DFT results

AgMgGaF6 [P-31c, no. 163]
functional: HSE06
electronic permittivity: 2.11
refractive index: 1.45
birefringence: 0.010
reflectance below the gap: 0.034
electronic polarisability: 7.78 Å³ per formula unit

Ag2Bi2Al2S3Cl8 [P-62c, no. 190]
functional: r2SCAN and r2SCAN+rVV10
electronic permittivity: 4.15
ionic permittivity: 4.69
refractive index: 2.04
birefringence: 0.224
reflectance below the gap: 0.117
electronic polarisability: 55.4 Å³ per formula unit